{"compound": "Ag₃CuS₂", "space_group": "I4₁/a", "method": "r²SCAN", "conventional cell volume (Z = 8) [Å³]": 922.1}
{"compound": "Co₅CuAl₄", "space_group": "P4/mmm", "method": "r²SCAN", "volume of the unit cell [Å³]": 113.2, "number of atoms in the cell": 10}
{"compound": "TaNbCN", "space_group": "Pm", "method": "LAK", "cell volume V [Å³]": 91.54, "number of atoms in the cell": 8}
{"compound": "fcc nickel", "method": "PBE", "unit cell volume (4 atoms) [Å³]": 43.53}
{"compound": "Li₂CdGeF₈", "space_group": "Cmmm", "method": "r²SCAN", "volume of the conventional unit cell [Å³]": 277.9, "number of formula units Z": 2}
{"compound": "LiAgSr₂Te₂F₂", "space_group": "P4̄m2", "method": "PET-MAD-S 1.6 (machine-learned potential)", "cell volume V [Å³]": 180.1, "number of atoms in the cell": 8}
{"compound": "ordered MoS₁.₅Se₀.₅", "space_group": "P3m1", "method": "GFN1-xTB (tight binding)", "remark": "doubtful: it relaxed to a cell whose proportions differ from the given one's by over 8%", "cell volume V (6 atoms) [Å³]": 110.7, "volume per atom [Å³]": 18.46}
{"compound": "Na₂CuPS₄", "space_group": "I4̄2m", "method": "r2SCAN+rVV10", "conventional cell volume (Z = 2) [Å³]": 301.1}